Simulation summary

Compound	Symmetry	Theory	Film's extinction coefficient k at 248 nm	Film's refractive index n at 248 nm
Fe1 Ni1 O5 P1	Pnma, #62	r2SCAN+U with the gap of HSE06, with independent particles	0.43	2.13
MnZrO3	R3c	r2SCAN with the gap of HSE06, with independent particles	0.41	2.33